Compound; Theory; Remark; Vibrational entropy at 300 K [k_B per atom]; Zero-point energy [meV/atom]
melt-quenched amorphous ZrO2-Y2O3 (31.6 mol% Y2O3, balance ZrO2); r2SCAN+rVV10; a learned potential made the glass; 2.42; 63.7
melt-quenched amorphous Ge12S49Sb26Se13; r2SCAN+rVV10; a learned potential made the glass; 4.40; 33.6
amorphous Ge25Se48Te27; r2SCAN+rVV10; a learned potential made the glass; 5.17; 25.5
melt-quenched amorphous Si0.87K0.13O1.805; r2SCAN+rVV10; a learned potential made the glass; 1.91; 99.9
melt-quenched amorphous Al2O3-SiO2-Na2O (42.6 mol% Al2O3 and 12.4 mol% Na2O, balance SiO2); r2SCAN+rVV10; a learned potential made the glass; 1.80; 91.6
melt-quenched amorphous Si0.52C0.23N0.25 (ρ = 2.590 g/cm³); r2SCAN+rVV10; a learned potential made the glass; 1.43; 95.5
melt-quenched amorphous La2O3-SiO2 (40.8 mol% La2O3, balance SiO2); r2SCAN+rVV10; a learned potential made the glass; 2.53; 74.2
melt-quenched amorphous Si0.91Mg0.09OxNy (N/(N+O) = 0.6); r2SCAN+rVV10; a learned potential made the glass; 1.38; 107
a-B7Co69Y24; r²SCAN; a learned potential made the glass; 3.90; 34.7
melt-quenched amorphous Si0.929H0.071 (ρ = 2.4 g/cm³); r2SCAN+rVV10; a learned potential made the glass; 2.38; 69.6
melt-quenched amorphous Ga8Sb48Te44; r2SCAN+rVV10; a learned potential made the glass; 5.85; 18.3
melt-quenched amorphous Sb10Se69Te21; r2SCAN+rVV10; a learned potential made the glass; 5.60; 21.4
amorphous Sr37Al33Si30 oxide; r2SCAN+rVV10; a learned potential made the glass; 2.23; 82.4
melt-quenched amorphous Al0.82Si0.18OxNy (N/(N+O) = 0.5); r2SCAN+rVV10; a learned potential made the glass; 1.46; 96.1
melt-quenched amorphous Ge27Sb18Te55; r2SCAN+rVV10; a learned potential made the glass; 5.76; 19.0
melt-quenched amorphous As36Ge28S36; r2SCAN+rVV10; a learned potential made the glass; 4.03; 35.6
a-B14Co5Fe81; r²SCAN; a learned potential made the glass; 3.14; 45.6
amorphous Hf74Y15Ti11 oxide; r2SCAN+rVV10; a learned potential made the glass; 2.41; 67.6
melt-quenched amorphous HfO2-BaO (30 mol% BaO, balance HfO2); r2SCAN+rVV10; a learned potential made the glass; 2.85; 60.4
melt-quenched amorphous Zr0.95Sr0.05O1.95; r2SCAN+rVV10; a learned potential made the glass; 2.27; 67.6
melt-quenched amorphous Sb58Se42; r2SCAN+rVV10; a learned potential made the glass; 5.57; 20.3
amorphous Si72C28 at 2.301 g/cm³; r2SCAN+rVV10; a learned potential made the glass; 1.88; 77.5
a-B13Co65Fe15Ta7; r²SCAN; a learned potential made the glass; 3.31; 43.2
melt-quenched amorphous In2O3-SiO2-SnO2-ZnO (34.7 mol% SiO2, 15.3 mol% SnO2 and 11.1 mol% ZnO, balance In2O3); r2SCAN+rVV10; a learned potential made the glass; 2.41; 73.3